First-principles data

Within r²SCAN, Tc2Ru2C (space group P63/mmc) is found to have a unit-cell volume (10 atoms) of 122.2 Å³.
Within r2SCAN+rVV10, CsTi9Sn3Bi4 (space group P-6m2) is found to have a unit-cell volume (17 atoms) of 416.3 Å³ and a volume per atom of 24.49 Å³.
MgTaNbO6 (space group P4_2nm) was studied in PBE, where its unit-cell volume (18 atoms) equals 210.4 Å³.
Ca2MnP2 (space group Ibam) was studied in PBE, where its unit-cell volume equals 435.4 Å³, its number of formula units Z equals 4 and its volume per atom equals 21.77 Å³.
B5Al3N4As4 (space group R3m) was studied in r²SCAN, where its unit-cell volume (hexagonal axes, 48 atoms) equals 576.9 Å³.
PbSn2GeTe4 (space group Cm) was studied in r2SCAN+rVV10, where its unit-cell volume (16 atoms) equals 501.8 Å³.
Within PBEsol, rutile stannic oxide (space group P4_2/mnm) is found to have a unit-cell volume (Z = 2) of 72.69 Å³.
Within PBE, Sn2SiGe3 (space group P3m1) is found to have a unit-cell volume of 167.0 Å³ and a number of atoms in the cell of 6.
Within r²SCAN, NiPt15Zn4 (space group P4/mmm) is found to have a unit-cell volume (20 atoms) of 293.4 Å³ and a volume per atom of 14.67 Å³.
Within r²SCAN, barium dimolybdate (space group Pa-3) is found to have a unit-cell volume of 1122 Å³ and a number of atoms in the cell of 40.
Zr2O (space group P-31m) was studied in r²SCAN, where its unit-cell volume (9 atoms) equals 143.0 Å³.
zinc tantalate (space group C2/m) was studied in PBEsol, where its unit-cell volume (Z = 2) equals 218.7 Å³.
Within r2SCAN+rVV10, LaHfSbO5 (space group P21/c) is found to have a unit-cell volume (32 atoms) of 441.6 Å³.
LiCaScF6 (space group P3) was studied in r²SCAN, where its unit-cell volume (9 atoms) equals 94.89 Å³.
Within LDA, ZrSn3S7Se (space group P3m1) is found to have a unit-cell volume of 261.7 Å³, a number of atoms in the cell of 12 and a volume per atom of 21.81 Å³.
Within r2SCAN+U+rVV10, TiSbO3(CO2) (space group Cm) is found to have a unit-cell volume (Z = 8) of 1028 Å³.
Within r2SCAN+rVV10, cesium tetrachloropalladate(II) (space group P4/mmm) is found to have a unit-cell volume (7 atoms) of 251.8 Å³.
Within r²SCAN, InGa3Ge2S2 (space group C2) is found to have a unit-cell volume of 374.6 Å³ and a number of atoms in the cell of 16.
Ba3HfZr2P6 (space group C2/m) was studied in r²SCAN, where its unit-cell volume equals 596.6 Å³ and its number of formula units Z equals 2.
Within r²SCAN, rock-salt cerium monoxide is found to have a unit-cell volume (8 atoms) of 122.4 Å³ and a volume per atom of 15.30 Å³.
Within AM05, Cu2HgSnS4 (space group I-42m) is found to have a unit-cell volume of 336.8 Å³ and a number of atoms in the cell of 16.
MoSi2-type Au2Al was studied in PET-OMat-S (machine-learned potential), where its unit-cell volume (6 atoms) equals 100.4 Å³.
TiSiO4 (space group Pmc21) was studied in PBEsol, where its unit-cell volume equals 224.7 Å³, its number of atoms in the cell equals 12 and its volume per atom equals 18.73 Å³.
Within r2SCAN+rVV10, AgNiIn3 (space group P3m1) is found to have a unit-cell volume of 97.61 Å³ and a number of formula units Z of 1.
Within PBEsol, α-silicon nitride is found to have a unit-cell volume of 294.6 Å³ and a number of atoms in the cell of 28.
Within LDA, In4PAs2Sb (space group P-42m) is found to have a unit-cell volume of 224.0 Å³ and a number of formula units Z of 1.
Within PBEsol, Hg2TeS (space group R-3m) is found to have a unit-cell volume (hexagonal axes) of 285.0 Å³, a number of formula units Z of 3 and a volume per atom of 23.75 Å³.
GaAlAs2 (space group Pmc2_1) was studied in PBE+D4, where its unit-cell volume equals 182.1 Å³, its number of atoms in the cell equals 8 and its volume per atom equals 22.76 Å³.
Within HSE06, CaLu2ZrO6 (space group R3) is found to have a unit-cell volume (hexagonal axes) of 412.1 Å³, a number of formula units Z of 3 and a volume per atom of 13.74 Å³.
Mg3Y3Pd2Au (space group P-62m) was studied in PET-MAD-S 1.6 (machine-learned potential), where its unit-cell volume equals 198.9 Å³ and its number of atoms in the cell equals 9.
Within r2SCAN+U+rVV10, Co(OH)3 (space group R3c) is found to have a unit-cell volume (hexagonal axes) of 269.6 Å³, a number of atoms in the cell of 42 and a volume per atom of 6.420 Å³.
MnNi7 (space group Fm-3m) was studied in SevenNet-0 (machine-learned potential), where its unit-cell volume (Z = 4) equals 351.5 Å³ and its volume per atom equals 10.99 Å³.